Calculated properties

We ran r2SCAN meta-GGA on L12 FeNi3 in Pm-3m and found that its energy released in the reaction with solid sulfur is 0.913 eV per S atom and its relative mass increase Δm/m_0 for the first S uptake step is 41.5 %.